Computed values

PET-MAD-S 1.6 (machine-learned potential) predicts that Al2GaB2P5 in R3m has an elastic stiffness coefficient c44 of 60.48 GPa, a Poisson's ratio (Hill) of 0.229, an empirically predicted hardness HV of 10.36 GPa, a vL (polycrystal) of 8.104 km/s, an aggregate shear-wave velocity VS of 4.806 km/s and a Debye temperature from elastic constants of 619.0 K. HSE06+BSE predicts that InSc3Zn2O8 in R-3m (same cell size and shape as Zn2Al3InO8) has a refractive index n at 589 nm with electron-hole interaction of 2.038. r²SCAN gives Ir5Cr in P-62m a ρ × λ (worst axis) of 13.2 ×10⁻¹⁶ Ω m². Experimentally, Fe3Al0.5Si0.5 (alloy, Fm-3m) has a saturation moment per atom of 1.18 μB (spontaneous magnetisation at 300 K, vibrating sample magnetometer). r²SCAN predicts that Fe6AlSi in P4/mmm has a volume magnetization μ0M of 1.79 T and a P(EF) of 19 %. LDA predicts that RbCsHOCl in P1 (remark: doubtful) has a hole conductivity effective mass (directional harmonic mean) of 2.066 m_0. r²SCAN predicts that PtNi6Sb in Fm-3m has a DOS(EF) (with SOC) of 0.83 per eV per atom. r2SCAN and HSE06 predicts that IrInLaO6 in P-31c has a static dielectric constant ε0 of 24.7. DD-RSH-CAM predicts that hydrogen at an interstitial site in ordered MgSe0.75S0.25 in Pmn21 has a (+/−) thermodynamic transition level above the valence band edge of 2.78 eV and a (+/−) thermodynamic transition level below the conduction band edge of 2.03 eV.